DFT results

| compound | space group | theory | result |
|---|---|---|---|
| LiZr3Pd2N | Pmma | r²SCAN | unit cell volume 234.1 Å³; number of formula units Z 2 |
| realgar (As4S4) | P21/c | r2SCAN+rVV10 | unit cell volume (32 atoms) 789.8 Å³ |
| B1 TaC | - | MS2 | unit cell volume (8 atoms) 87.88 Å³; volume per atom 10.98 Å³ |
| BaB6 | Pm-3m | AM05 | unit cell volume 76.47 Å³; number of atoms in the cell 7 |
| Mg2AgGa3 | Fmmm | r²SCAN | unit cell volume (Z = 8) 871.2 Å³; volume per atom 18.15 Å³ |
| MgZnO2 | Ima2 | PBE+D3(BJ) | unit cell volume 405.4 Å³; number of atoms in the cell 32; volume per atom 12.67 Å³ |
| Mg2BiBr | R3m | PBE+D3(BJ) | unit cell volume (hexagonal axes) 388.8 Å³; number of atoms in the cell 12 |
| SrPbCuO3 | Imm2 | GGA-PBEsol | unit cell volume (12 atoms) 174.6 Å³ |
| Cs2Hf6O13 | C2/m | r²SCAN | unit cell volume 669.5 Å³; number of formula units Z 2 |
| Mg2AgGaSeO3 | Cm | GGA-PBEsol | unit cell volume 235.6 Å³; number of formula units Z 2; volume per atom 14.72 Å³ |
| Nb3WPt8 | Immm | HSE12s | unit cell volume (24 atoms) 378.6 Å³ |
| BiTaO4 | P-1 | SevenNet-0 (machine-learned potential) | unit cell volume (Z = 4) 335.3 Å³ |